| Compound | Space group | Method | Mass density [g/cc] | Energy relative to competing phases [meV per atom] | Crystal binding energy relative to isolated atoms [eV per atom] | Total density of states (TDOS) at EF [per eV per atom] |
|---|---|---|---|---|---|---|
| InLaPt4 | F-43m | r²SCAN+rVV10 | 15.25 | -18 | 6.11 | 0.47 |
| CdK5P | P-6m2 | r²SCAN | 1.52 | 72 | 1.42 | 0.53 |